DFT results

| Compound | Space group | Method | Remark | Result |
|---|---|---|---|---|
| C54 TiGe2 | Fddd | GGA-PBE | - | cell volume V 387.1 Å³; number of formula units Z 8 |
| tetragonal Ti₃Os₂Zn | P4/mmm, no. 123 | r²SCAN | - | cell volume V (Z = 1) 88.68 Å³ |
| orthorhombic KRbAg₂O₄ | Amm2, no. 38 | SCAN | - | cell volume V 315.9 Å³; number of formula units Z 2; volume per atom 19.74 Å³ |
| In3Ga2As3Sb2 | I-4m2 | PET-MAD-S 1.6 (machine-learned potential) | - | cell volume V 571.6 Å³; number of atoms in the cell 20 |
| tetragonal VCr₈ | I4/mmm, no. 139 | r²SCAN | - | cell volume V 207.0 Å³; number of atoms in the cell 18; volume per atom 11.50 Å³ |
| LiCu3Ni4O8 | C2/m | r²SCAN | - | cell volume V (32 atoms) 287.7 Å³ |
| rhombohedral ordered Hf₀.₂Ti₀.₈N | R-3m, no. 166 | PET-OMAD-S (machine-learned potential) | - | cell volume V (hexagonal axes, 30 atoms) 291.4 Å³ |
| monoclinic Ni₂Cu₄Al₇Sn | Pm, no. 6 | r²SCAN | - | cell volume V 199.4 Å³; number of formula units Z 1 |
| zinc-blende ZnO | - | r²SCAN | - | cell volume V (8 atoms) 94.94 Å³ |
| cubic ScIrSn | F-43m, no. 216 | MACE-MPA-0 (machine-learned potential) | - | cell volume V (12 atoms) 257.7 Å³ |
| PbGe9 | Imm2 | PET-OMat-S (machine-learned potential) | - | cell volume V 513.8 Å³; number of atoms in the cell 20 |
| cinnabar CdTe | P3₁21, no. 152 | SCAN+rVV10 | - | cell volume V 183.6 Å³; number of atoms in the cell 6 |
| tetragonal Sc₄Zr₂Al₂SiC | I4/mmm, no. 139 | GGA-PBEsol | - | cell volume V (Z = 2) 409.4 Å³ |
| CuCdSi3As5 | P1 | r2SCAN+rVV10 | - | cell volume V 650.4 Å³; number of atoms in the cell 30; volume per atom 21.68 Å³ |
| cubic Ti₃Cu₂O | P4₁32, no. 213 | GGA-PBEsol | - | cell volume V 293.0 Å³; number of formula units Z 4; volume per atom 12.21 Å³ |
| o-LiBH₄ | - | r²SCAN | - | cell volume V 205.9 Å³; number of atoms in the cell 24 |
| FeCoB2 | Imm2 | r²SCAN | - | cell volume V 66.78 Å³; number of atoms in the cell 8 |
| Sr2YFeO6 | Fm-3m | HSE | not the ground state | cell volume V 514.7 Å³; number of formula units Z 4 |
| Rb2WO(O2)F4 | Cmc21 | r2SCAN+rVV10 | - | cell volume V (Z = 4) 667.2 Å³; volume per atom 16.68 Å³ |
| CsCl-type PdAl | - | r²SCAN | - | cell volume V (Z = 1) 28.42 Å³ |
| monoclinic Hf₃CoGe₃ | C2/m, no. 12 | r²SCAN | - | cell volume V 471.8 Å³; number of atoms in the cell 28 |
| LaAlGe | I41md | DFT-LDA | - | cell volume V (Z = 4) 267.0 Å³ |
| tetragonal ordered In₀.₅Al₀.₅P₀.₇₅As₀.₂₅ | P-4m2, no. 115 | mBEEF | - | cell volume V (8 atoms) 188.2 Å³ |
| orthorhombic C₂Cl₄N₃P | Cmcm, no. 63 | rVV10 | - | cell volume V 760.7 Å³; number of formula units Z 4 |
| cubic In₃GaBr₃ | Pm-3m, no. 221 | PET-OMat-S (machine-learned potential) | - | cell volume V (7 atoms) 215.4 Å³; volume per atom 30.78 Å³ |
| monoclinic Cs₂NiIClBr₂ | Pm, no. 6 | r2SCAN+rVV10 | - | cell volume V (7 atoms) 279.6 Å³; volume per atom 39.95 Å³ |
| Y8TiB12CO2 | P-3m1 | r²SCAN | - | cell volume V 295.0 Å³; number of atoms in the cell 24; volume per atom 12.29 Å³ |
| SnSi3 | R3m | r²SCAN | - | cell volume V (hexagonal axes) 565.1 Å³; number of formula units Z 6; volume per atom 23.55 Å³ |
| monoclinic YGaGeO₅ | P2₁, no. 4 | r²SCAN | - | cell volume V 351.4 Å³; number of atoms in the cell 32 |
| trigonal RuCoNiSi₆ | P3m1, no. 156 | SevenNet-0 (machine-learned potential) | - | cell volume V 124.2 Å³; number of atoms in the cell 9 |
| monoclinic Cu₂Co₂TeO₆ | C2/m, no. 12 | GGA-PBEsol | - | cell volume V (Z = 2) 276.3 Å³ |
| trigonal BaCa₂P₂ | P-3m1, no. 164 | MACE-MPA-0 (machine-learned potential) | - | cell volume V 152.7 Å³; number of atoms in the cell 5 |